ScPtGe (Pnma), (001)-oriented surface, 14.8 Å thick by PET-OMat-S (machine-learned potential) => γ_surf 1.51 J/m2
delafossite AgAlO2 (R-3m), at 1.5 GPa by HSE => theoretical minimum direct band gap 4.188 eV